Calculated properties

Q: What does r2SCAN, with a whole hole give for ZnAlNOF6 in P3 (element: N, hole: whole)?
A: The first inflection of the N K edge with a whole hole is 401.7 eV, the first peak of the N K edge with a whole hole is 402.1 eV, the cross-section at the first peak of the N K edge with a whole hole is 17.005 Mb and the tallest peak of the N K edge with a whole hole is 402.1 eV.